We ran the study of adsorption in HSE06 (starting from r2SCAN's structures) on a Co1 Sc2 Si2(201̄) slab [C2/m] and found that its DFT-HSE06 adsorption energy of atomic hydrogen is -0.353 eV, its CO adsorption energy (HSE06) is -1.71 eV and its HSE06-calculated ΔE_H* − ΔE_CO* is 1.35 eV.